Calculated properties

Compound & Space group & Method & Remark & Total magnetic moment [μB/formula unit] \\
\hline
francium neptunium oxide Fr2NpO3 & #36 & r2SCAN+rVV10 & - & 0.00 \\
LiZrSb & P4/nmm & DFT (r2SCAN) & - & 0.00 \\
Co-Pt-Ni compound Co2PtNi2 & #160 & LDA (VWN) & another spin order may be lower & 4.88 \\
copper ruthenium oxide Cu2RuO5 & #74 & DFT (r2SCAN) & - & 0.00 \\
MgTi3CN3 & #221 & DFT (r2SCAN) & - & 0.00 \\
tantalum rhenium silicide Ta2ReSi & #133 & DFT (r2SCAN) & - & 0.00 \\
nickel monophosphide & #194 & DFT (r2SCAN) & - & 0.00 \\
Fe4B & P4/mbm & DFT (r2SCAN) & - & 9.69 \\
copper iron molybdenum oxide CuFe2Mo3O12 & #2 & r2SCAN+U & the magnetic order is undecided & 1.00 \\
Ta-W compound TaW7 & #123 & DFT (r2SCAN) & - & 0.00 \\
AgIn2SbTe2 & #119 & r2SCAN+rVV10 & - & 0.00 \\
Rh4Be3Si & I4/mmm & DFT (r2SCAN) & - & 0.00 \\
Y16Hf15SiO56 & #166 & DFT (r2SCAN) & - & 0.00 \\
potassium praseodymium sulfide KPrS2 & #166 & HSEsol & other calculations of this phase find no net moment & 2.0 \\
double perovskite NiMnSc2O6 & - & r2SCAN+U & - & 5.0 \\
Mn-Sn-Ni compound Mn2SnNi9 & #164 & MN15-L & another spin order may be lower & 12.17 \\